Q: What does a learned potential, on slabs that it relaxed and DFT didn't give for TaV3Te2 in C2/m?
A: The weighted surface energy ⟨γ⟩ from the Wulff construction (slabs optimised with an ML potential, not with DFT) is 0.97 J m-2, the Wulff area fraction of the main facet family from slabs relaxed with a machine-learning potential but not with DFT is 40 %, the equilibrium crystal shape (ECS) flatness (slabs relaxed by ML potential, not DFT) is 1.45, the Wulff shape elongation (MLIP-relaxed slabs, no DFT relaxation) is 1.17 and the equilibrium morphology sphericity (slabs optimised by ML potential, not by DFT) is 0.85.